Calculated properties

compound & symmetry & case & theory & result \\
\hline
CaTi2O4-type magnesium aluminum oxide & - & - & PBEsol+D3 & theoretical minimum direct band gap 5.107 eV \\
cubic O$_{8}$TiZr$_{3}$ & P$\bar{4}$3m & pressurized to 5 GPa & HSE & theoretical minimum direct band gap 5.265 eV; hole effective mass (harmonic mean over directions) 2.248 m0 \\
monoclinic AgBaBiTe$_{3}$ & P2$_{1}$/m & (010) facet, 9.0 Å slab & HISS & theoretical minimum direct band gap 1.865 eV \\
monoclinic Ba$_{2}$SnTe$_{3}$ & C2/c & (001) in-plane biaxial strain of -1.5% & r²SCAN & theoretical minimum direct band gap 2.066 eV \\